Calculated properties

hexagonal K$_{7}$NaSe$_{3}$ (P6$_{3}$mc), element: K
functional: r2SCAN+rVV10, harmonic
single-axis r.m.s. atomic displacement √⟨u²⟩ of K at T = 298 K (r2SCAN meta-GGA): 0.210 Å